Calculated properties

Task: estimate the MACE-MPA-0 (machine-learned potential) result for rutile iridium dioxide.
Answer: conventional cell volume (Z = 2) 66.66 Å³

Task: estimate the GFN1-xTB (tight binding) result for SnSi₅ in P3m1.
Answer: cell volume V (6 atoms) 140.3 Å³

Task: estimate the DFT-r2SCAN result for Sc₃IrCu₂Al₃ in P6̄2m.
Answer: conventional cell volume (Z = 1) 152.8 Å³

Task: estimate the DFT-HSE06 result for TiGe₂O₆ in P321.
Answer: unit-cell volume (Z = 3) 256.5 Å³